Compound, Space group, Functional, Result
Ti₃La₂K₂O₁₀, I4/mmm, DFT-PBE, unit-cell volume (34 atoms) 458.7 Å³
ordered Hf₀.₂₅Zr₀.₇₅Se₂, P1, DFT-PBE, unit-cell volume (12 atoms) 287.9 Å³
AlMnLa, Amm2, DFT-r2SCAN, unit-cell volume 725.7 Å³; number of formula units Z 10; volume per atom 24.19 Å³
Sr2Cu2HfSe5, C2/m, r2SCAN+rVV10, unit-cell volume 458.8 Å³; number of atoms in the cell 20
InGaAsSb, P4/mmm, DFT (LDA), unit-cell volume 89.73 Å³; number of formula units Z 1
Zn₄MgSe₅, I4̄m2, DFT-HSE06, unit-cell volume 475.6 Å³; number of formula units Z 2
KSbTeO₆, Imma, DFT-r2SCAN, unit-cell volume 523.4 Å³; number of atoms in the cell 36
Tm₅As₂S₄, P2/m, DFT-r2SCAN, unit-cell volume (11 atoms) 254.2 Å³
ordered Cd₀.₇₅Zn₀.₂₅Se, R3m, PET-MAD-S 1.6 (machine-learned potential), unit-cell volume (hexagonal axes) 654.2 Å³; number of atoms in the cell 24
elpasolite ScKCs₂Cl₆, -, DFT-HSE06, unit-cell volume (40 atoms) 1335 Å³; volume per atom 33.36 Å³
AuAgS₂, C2/m, optB86b-vdW, unit-cell volume 162.2 Å³; number of atoms in the cell 8
Zr8TiO, C2/m, DFT-r2SCAN, unit-cell volume 416.0 Å³; number of formula units Z 2
Sn₁₇In₂, R3, r2SCAN+rVV10, unit-cell volume (hexagonal axes) 3963 Å³; number of atoms in the cell 114; volume per atom 34.76 Å³
LaB₂, I4/mmm, PBE+D3(BJ), unit-cell volume 111.5 Å³; number of atoms in the cell 6
Ti₂NaSe₃, P3̄m1, DFT-r2SCAN, unit-cell volume (Z = 1) 123.8 Å³
antifluorite Mg2Sn, Fm-3m, DFT-r2SCAN, unit-cell volume (12 atoms) 309.0 Å³; volume per atom 25.75 Å³
Sc₂SbTe, P4/mmm, r2SCAN+rVV10, unit-cell volume 100.4 Å³; number of atoms in the cell 4
InZnSc₃, Cmcm, DFT-r2SCAN, unit-cell volume (20 atoms) 429.4 Å³; volume per atom 21.47 Å³
SnCuSc, P6₃mc, DFT-r2SCAN, unit-cell volume (6 atoms) 114.5 Å³
wurtzite InN, P6₃mc, DFT (LDA), unit-cell volume (Z = 2) 59.78 Å³; volume per atom 14.95 Å³
Ga₂Al₄CrTi, P4/mmm, DFT-PBEsol, unit-cell volume (8 atoms) 118.7 Å³; volume per atom 14.84 Å³
AgLuMg₂, F4̄3m, DFT-r2SCAN, unit-cell volume (Z = 4) 340.3 Å³; volume per atom 21.27 Å³
NiAs-type TiSb, P63/mmc, DFT-PBEsol, unit-cell volume (4 atoms) 86.63 Å³
RbAgO, I4/mmm, PET-OMAD-S+D3(BJ) (machine-learned potential), unit-cell volume 540.5 Å³; number of atoms in the cell 24; volume per atom 22.52 Å³
simple cubic Bi, -, DFT (LDA), unit-cell volume 32.70 Å³; number of atoms in the cell 1
Th₂GeN₂Se₂, R3̄m, r2SCAN+rVV10, unit-cell volume (hexagonal axes) 438.1 Å³; number of atoms in the cell 21
RaS₂, C2/c, DFT-PBEsol, unit-cell volume (12 atoms) 365.7 Å³; volume per atom 30.48 Å³
Ca₃NF₃, Pm3̄m, r2SCAN+rVV10, unit-cell volume (7 atoms) 107.7 Å³
B2 ZnY, -, DFT-r2SCAN, unit-cell volume (Z = 1) 45.18 Å³
ZrHfCo₂Mn₂Si₄, C222, PET-OMat-S (machine-learned potential), unit-cell volume 277.5 Å³; number of formula units Z 2
A15 SnV₃, Pm3̄n, DFT-PBE, unit-cell volume (Z = 2) 122.5 Å³
potassium red bronze (Mo₃KO₉), -, rev-vdW-DF2, unit-cell volume (Z = 4) 710.3 Å³